Compound & Symmetry & Case & Functional & Remark & Result \\
\hline
C₃H₁₁MnNO₈P₂ & P1̄, No. 2 & - & HSE06 & - & theoretical min. direct gap 5.54 eV \\
Eu₃RbF₁₀ & Fm3̄m, No. 225 & - & r2SCAN & - & ratio of bulk to shear moduli (K/G) 2.16; vl 4.92 km s⁻¹; shear wave velocity 2.63 km s⁻¹; average acoustic velocity 2.94 km s⁻¹; θD 356 K; glass limit of κ_lat 0.94 W m-1 K-1 \\
Au₂SrGeSe₄ & I222, No. 23 & conduction electrons & HSE06+SOC & - & maximum S²σ/τ at 300 K 8.1 ×10¹⁰ W/(m K² s); maximum S²σ/τ at 600 K 19 ×10¹⁰ W/(m K² s); maximum S²σ/τ at 900 K 29 ×10¹⁰ W/(m K² s) \\
VNa₅Cl₈ & Cmmm, No. 65 & - & r2SCAN+U+rVV10 & - & energy above the convex hull 7 meV per atom; mass density 2.24 g/cm3 \\
HgTeI & C2/m, No. 12 & - & r2SCAN+rVV10 shifted to the HSE06 gap & - & n(0) 2.90; ε_inf 8.39; index of refraction n for 589 nm light 3.41; static electronic birefringence 0.537; double refraction for 589 nm light 0.812; threshold energy for direct absorption of 1 per micrometer 1.65 eV \\
(001) PdZrGe surface & Pnma, No. 62 & slab thickness = 11.5 Å & r2SCAN+D3(BJ)-ATM & - & work function Φ 3.56 eV \\
Hf₂Mg₃Sc₂ & Cmmm, No. 65 & - & r2SCAN & - & width of the hyperbolic frequency range 0.00 eV; average interband dielectric loss factor ε″ over the 800–2500 nm band 47 \\
high-pressure clinoenstatite (MgSiO3) & C2/c & Cl on O's site, site 8f at 0.12 0.27 0.13 & r2SCAN with HSE06 band edges & further charges may be stable & 0–0 transition energy for hole capture starting from charge state -1 5.45 eV; dFC (hole capture, initial charge state -1) 1.96 eV; average phonon energy for hole capture in charge state -1 87 meV; S (Huang–Rhys, lower bound) for h⁺ capture at q = -1 22.4; classical nonradiative hole-trapping barrier (defect charge -1 before capture) 1.55 eV; luminescence peak if a centre of charge -1 captures a hole radiatively 3.49 eV \\
Rh(BF4)F2 & C2/m & - & r2SCAN & - & ΔEf -2.37 eV per atom \\
SrAg4In2Al & R-3m & - & r2SCAN & - & electron occupation of the 3p subshell per aluminum atom 2.4; DOS-weighted average of E − EF over occupied Al 3p states -3.84 eV \\
MoV₆ & R3̄, No. 148 & - & r2SCAN & - & rigidity modulus 45.7 GPa; Young's modulus of elasticity 128 GPa; negative ratio of transverse to axial strain 0.40; mass density 7.02 g/cm3; bulk modulus 205 GPa; universal elastic anisotropy (AU) 1.3 \\
Ga₄Ir₃RuY₂ & P4̄m2, No. 115 & - & r2SCAN & - & Y-site field-gradient asymmetry parameter 0.89; main component Vzz of the EFG tensor at Ru 13.8 ×10²¹ V/m²; Ru-site field-gradient asymmetry parameter 0.00; magnitude of e²qQ/h at the Ru site 153 MHz; max. NQR freq. (Ru) 46.0 MHz \\
LaNi2B2C & I4/mmm & - & r2SCAN & - & V/N 11.6 Å³/atom \\
Rh₂CoFe & P4/mmm, No. 123 & - & r2SCAN & - & main component Vzz of the EFG tensor at Rh -0.95 ×10²¹ V/m²; Rh-site field-gradient asymmetry parameter 0.75 \\
Ni₄DyAs₂ & P4₂/mnm, No. 136 & - & r2SCAN & - & Dy 5d partial density of states at the Fermi level per eV per Dy atom 0.51; Ni 3d partial density of states at the Fermi level per eV per Ni atom 0.88; As 4s partial density of states at the Fermi level per eV per As atom 0.021; As 4p partial density of states at the Fermi level per eV per As atom 0.37 \\
InYSr & P4/nmm, No. 129 & - & r2SCAN & - & main component Vzz of the EFG tensor at Sr 0.41 ×10²¹ V/m²; Sr-site field-gradient asymmetry parameter 0.00; magnitude of e²qQ/h at the Sr site 3.02 MHz; max. NQR freq. (Sr) 0.503 MHz; main component Vzz of the EFG tensor at Y 2.81 ×10²¹ V/m²; Y-site field-gradient asymmetry parameter 0.00 \\
CsGa3S5 & P21/c & at 300 K & r2SCAN+rVV10 & - & cutoff frequency for 50% of the phonon heat transport in 100 nm grains 32 cm⁻¹; cutoff frequency for 90% of the phonon heat transport in 100 nm grains 149 cm⁻¹ \\
Ce2N & R-3m & - & r2SCAN & - & site magnetic moment (max.) 0.96 μ_B; μ0M 0.00 T; spin polarization ratio at the Fermi energy (absolute value) 0.00 %; min(E_non-FM) − EFM -8 meV per magnetic atom \\
Cu3In & Pm-3m & - & OFR2 & - & ΔEf 0.02 eV per atom \\
InRuCoHf & F4̄3m, No. 216 & - & r2SCAN & - & CIELAB lightness 76; CIE 1976 a* coordinate 3; b* (CIELAB color) 11; C* value in CIELAB color space 11 \\
(010) GaYSr₂Te₅ surface & Cmc2₁, No. 36 & YTe-terminated, with Te beneath & r2SCAN+rVV10 & - & shift of the outer Y atoms toward the vacuum, relative to the slab midplane -0.29 Å; shift of the outer Te atoms toward the vacuum, relative to the slab midplane 0.11 Å \\
GaZn₄Ag & C2/m, No. 12 & - & r2SCAN & - & bulk modulus 69 GPa \\
thortveitite-type scandium pyrosilicate & - & Si self-interstitial (Siᵢ) & r2SCAN with HSE06 band edges & further charges may be stable & (4+/2+) charge transition level above the VBM 3.19 eV; (4+/2+) charge transition level below the CBM 3.20 eV; (2+/+) charge transition level above the VBM 4.12 eV; (2+/+) charge transition level below the CBM 2.26 eV; (+/0) charge transition level above the VBM 4.42 eV; (+/0) charge transition level below the CBM 1.97 eV \\
Ni₉V₂As & P4/mmm, No. 123 & - & r2SCAN+SOC & - & vanadium orbital moment m_orb for S ∥ c -0.007 μ_B; vanadium orbital moment m_orb for S ∥ a -0.003 μ_B \\